First-principles data

* γ-TiAl (space group P4/mmm): DFT (r2SCAN) modulus of elasticity in shear 76.3 GPa, Young's modulus E 187 GPa, Poisson's ratio (μ) 0.23, theoretical density 3.86 g/cm3, inverse volume compressibility 115 GPa, universal anisotropic index 0.95; vs lab value: TiAl (L1_0 (gamma), P4/mmm): Young's modulus = 176.9 GPa (polycrystal, 298 K, single-phase, composition off-stoichiometric, as extruded, tensile test); TiAl (L1_0, P4/mmm): density = 3.89 g/cm³; TiAl (γ, P4/mmm): shear modulus = 75.7 GPa (298 K), Poisson's ratio = 0.238, bulk modulus = 110 GPa (298 K)
* orthorhombic O3TmV, for T = 600 K: r2SCAN+U median MFP of heat-carrying phonons 20 nm, thermal-conductivity-weighted median phonon group velocity 2.8 km s⁻¹, thermal-conductivity-weighted median phonon lifetime 5.8 ps
* Bi3In3Y10 (space group P-62m): DFT (r2SCAN) ⟨V_Bader⟩(Y) 21.1 Å3, ⟨V_Bader⟩(In) 42.7 Å3, ⟨V_Bader⟩(Bi) 43.2 Å3
* Ca(N3)2·2H2O (space group P2_1/c): r2SCAN+rVV10 valence band DOS mass 6.8 m0, effective density of states for holes at T = 300 K 4.4e+20 cm^-3, ΔE(VB1–VB2) 0.00 eV
* N3NbTa2 (space group Cm): DFT (PBEsol) minimum optical phonon frequency ω_min at the Γ point (imaginary modes negative) 176.7 cm^-1
* AuLaS2 (space group Pnnm): r2SCAN and r2SCAN+rVV10 static dielectric constant κ 26
* Cd2Ge2As3P (space group C2), As vacancy, site 4c at 0.25 0.26 0.72, in the growth that favours it most: r2SCAN+rVV10 with HSE06 band edges (remark: further charges may be stable) E_f(q = +1, EF = E_VBM) 1.86 eV, E_f(q = 0, EF = E_VBM) 1.79 eV, E_f(q = -1, EF = E_VBM) 1.97 eV, E_f(q = -2, EF = E_VBM) 3.20 eV, E_f(q = -3, EF = E_VBM) 4.59 eV
* GeS2Sr (space group Pm): DFT (r2SCAN) (remark: signs depend on the cell's orientation) ionic contribution to the clamped EO tensor element r62 31.2 pm/V, ionic contribution to the clamped EO tensor element r11 4.02 pm/V, ionic contribution to the clamped EO tensor element r42 5.00 pm/V, ionic contribution to the clamped EO tensor element r21 -1.15 pm/V, ionic contribution to the clamped EO tensor element r31 -1.20 pm/V, ionic contribution to the clamped EO tensor element r51 0.44 pm/V
* AgBaIn6 (space group P4/mmm): PET-OMat-S (machine-learned potential) single-crystal elastic constant C44 18.50 GPa, VRH Poisson's ratio 0.320, longitudinal sound velocity vl (polycrystalline) 2.868 km s⁻¹, transverse elastic wave velocity in the polycrystal 1.476 km s⁻¹, Debye temperature ΘD from the average sound velocity 160.3 K
* Ba3IrNaO6 (space group R-3c): DFT (r2SCAN) phonon free energy Fph(50 K) 49 meV/atom, phonon free energy Fph(100 K) 46 meV/atom, phonon free energy Fph(200 K) 32 meV/atom, phonon free energy Fph(298 K) 10 meV/atom, phonon free energy Fph(600 K) -99 meV/atom, phonon free energy Fph(1000 K) -301 meV/atom
* NbCo2Cu (space group Fm-3m): WC D(E) averaged from about 0.4 eV below to about 0.4 eV above EF 0.609 states/eV per atom
* BrI4K (space group P-1): r2SCAN+rVV10 calculated lowest direct bandgap 1.81 eV, calculated electronic band gap Eg with SOC included 1.60 eV